Calculated properties

- orthorhombic NdPtGe2 in Immm, no. 71: DFT-r2SCAN mean interband ε2 from 800 to 2500 nm 24
- hexagonal Ba5Ga3Al2Sn in P-6m2, no. 187: DFT-r2SCAN mean interband ε2 from 800 to 2500 nm 20
- La2YAlO in P4/mmm: DFT-r2SCAN mean interband ε2 from 800 to 2500 nm 27
- hexagonal PtAl6Si2 in P-62m, no. 189: DFT-r2SCAN mean interband ε2 from 800 to 2500 nm 40
- tetragonal SrMgTiPt2 in I-4m2, no. 119: DFT-r2SCAN mean interband ε2 from 800 to 2500 nm 30
- tetragonal LaAuZnGa2 in I-4m2, no. 119: DFT-r2SCAN mean interband ε2 from 800 to 2500 nm 23
- trigonal BaInSn in P3m1, no. 156: DFT-r2SCAN mean interband ε2 from 800 to 2500 nm 9.2
- hexagonal TaNiZn in P-62m, no. 189: DFT-r2SCAN mean interband ε2 from 800 to 2500 nm 32
- tetragonal Sc2RuZnC in P4/mmm, no. 123: DFT-r2SCAN mean interband ε2 from 800 to 2500 nm 25
- hexagonal ScFe6Ge6 in P6/mmm, no. 191: DFT-r2SCAN mean interband ε2 from 800 to 2500 nm 37
- tetragonal Rh3In in I4/mmm, no. 139: DFT-r2SCAN mean interband ε2 from 800 to 2500 nm 66
- LaRuBN in P4/nmm: DFT-r2SCAN mean interband ε2 from 800 to 2500 nm 20
- CaPdZn4 in F-43m: DFT-r2SCAN mean interband ε2 from 800 to 2500 nm 26
- orthorhombic ScPtGaSi in Cmc21, no. 36: DFT-r2SCAN mean interband ε2 from 800 to 2500 nm 23
- tetragonal Ta5As4 in I4/m, no. 87: DFT-r2SCAN mean interband ε2 from 800 to 2500 nm 36
- tetragonal BaCu2BSe4 in I-42m, no. 121: DFT-r2SCAN mean interband ε2 from 800 to 2500 nm 7.2
- Sr4IrGa3 in Pmm2: DFT-r2SCAN mean interband ε2 from 800 to 2500 nm 26
- ZrCo2Pt in P4/mmm: DFT-r2SCAN mean interband ε2 from 800 to 2500 nm 17